Q: What does HSE06+BSE give for GeAs$_{2}$O$_{7}$ (space group P6$_{3}$/m)?
A: The binding energy of the lowest direct exciton is 0.661 eV and the refractive index at 589 nm with excitons is 1.833.

Q: What does r2SCAN give for MgZnO2 (space group I-42d)?
A: The powder d is 2.55 pm/V, the largest d with pump and harmonic polarised alike is 3.48 pm/V and the Miller ratio is 0.179 pm/V.